Calculated properties

compound; symmetry; theory; electron effective mass [electron masses]
Cm(NO3)(OH)2; P2_1; r2SCAN+rVV10; 9.90